Simulation summary

r2SCAN+rVV10 run on hafnium disulfide [P4₂/mnm] finished: volume of the conventional unit cell (6 atoms) = 134.5 Å³, volume per atom = 22.41 Å³
DFT (PBEsol) run on A15 vanadium-gallium [Pm3̄n] finished: volume of the conventional unit cell (8 atoms) = 105.3 Å³
r2SCAN meta-GGA run on SrPbMo₂O₈ [I4̄] finished: volume of the conventional unit cell (Z = 2) = 355.8 Å³, volume per atom = 14.83 Å³
r2SCAN meta-GGA run on Y₂Cu₂S₅ [P4₂/m] finished: volume of the conventional unit cell = 362.7 Å³, number of atoms in the cell = 18
r2SCAN meta-GGA run on Ta₅Ga [Cmmm] finished: volume of the conventional unit cell = 209.8 Å³, number of atoms in the cell = 12
HISS run on zinc orthotitanate [Imma] finished: volume of the conventional unit cell = 298.7 Å³, number of atoms in the cell = 28, volume per atom = 10.67 Å³
PET-OMAD-S (machine-learned potential) run on CuAl2-type dimolybdenum boride finished: volume of the conventional unit cell (Z = 4) = 143.3 Å³, volume per atom = 11.94 Å³
DFT (PBE) run on ordered In₀.₅GaAl₀.₅O₃ [P1] finished: volume of the conventional unit cell = 114.2 Å³, number of atoms in the cell = 10